Simulation summary

r2SCAN meta-GGA gives orthorhombic KLiMoO4·H2O (Pbca) an electron mass parallel to the b-axis of 11 m₀, an electron effective mass along the c axis of 15 m₀ and an a-axis electron effective mass of 24 m₀.